Computed values

When HfBeSi (P63/mmc) is calculated with DFT (PBEsol), the total magnetic moment is 0.00 μB per formula unit.